Simulation summary

With HSE06, we obtain for ⅔ N + ⅓ CH3 on the C face of 3C-SiC(111) at +1% strain an IP of 5.61 eV and an E_ea of 3.45 eV.